First-principles data

[r²SCAN] CoIrSb2 (space group P-3m1): 3d-projected local density of states at the Fermi level per eV per cobalt atom = 0.83, 5d-projected local density of states at the Fermi level per eV per iridium atom = 0.41, 5s-projected local density of states at the Fermi level per eV per antimony atom = 0.034, 5p-projected local density of states at the Fermi level per eV per antimony atom = 0.26
[r²SCAN] GdCoSi2 (space group Cmcm): 5d-projected local density of states at the Fermi level per eV per gadolinium atom = 0.45, 4f-projected local density of states at the Fermi level per eV per gadolinium atom = 0.030, 3d-projected local density of states at the Fermi level per eV per cobalt atom = 0.64, 3p-projected local density of states at the Fermi level per eV per silicon atom = 0.19
[r²SCAN] CaY2Ni4Al2 (space group C2/m): 3d-projected local density of states at the Fermi level per eV per calcium atom = 0.25, 4d-projected local density of states at the Fermi level per eV per yttrium atom = 0.73, 3d-projected local density of states at the Fermi level per eV per nickel atom = 0.46, 3p-projected local density of states at the Fermi level per eV per aluminum atom = 0.51
[r²SCAN] ScMg8Pt6 (space group R-3): 3d-projected local density of states at the Fermi level per eV per scandium atom = 0.55, 5d-projected local density of states at the Fermi level per eV per platinum atom = 0.15
[r2SCAN+rVV10] NbNiTe2 (space group P21/c): 3d-projected local density of states at the Fermi level per eV per nickel atom = 0.42, 4d-projected local density of states at the Fermi level per eV per niobium atom = 0.88, 5s-projected local density of states at the Fermi level per eV per tellurium atom = 0.008, 5p-projected local density of states at the Fermi level per eV per tellurium atom = 0.19
[r2SCAN+rVV10] Sr3Rh2Bi4 (space group C2/m): 4d-projected local density of states at the Fermi level per eV per strontium atom = 0.24, 4d-projected local density of states at the Fermi level per eV per rhodium atom = 0.68, 6s-projected local density of states at the Fermi level per eV per bismuth atom = 0.028, 6p-projected local density of states at the Fermi level per eV per bismuth atom = 0.33
[r²SCAN] Ca4Mg2Ag5 (space group Ibam): 3d-projected local density of states at the Fermi level per eV per calcium atom = 0.57, 4d-projected local density of states at the Fermi level per eV per silver atom = 0.028
[r²SCAN] PdCuAu6 (space group P4/mmm): 4d-projected local density of states at the Fermi level per eV per palladium atom = 0.24, 3d-projected local density of states at the Fermi level per eV per copper atom = 0.067, 5d-projected local density of states at the Fermi level per eV per gold atom = 0.11